Simulation summary

trigonal Fe3Al2Ge (P-3m1), j: 1.2, double counting: fixed, bands: r2scan, kelvin: 600, wavelength: 5000; r²SCAN+DMFT at 600 K with J = 1.2 eV and a fixed double counting; band gap in the paramagnetic state (DMFT optics) 0.0 eV; DMFT-calculated reflectivity R at λ = 5000 nm 92 %; α_DMFT(λ = 5000 nm) 36.7 per μm; DMFT optical conductivity integrated up to 0.5 eV, normalized to the band-structure value 68 %; solar absorptance αs of the smooth metallic surface (DMFT) 48.9 %; DMFT-calculated visible light transmission (VLT) through a 10 nm metal layer 38 %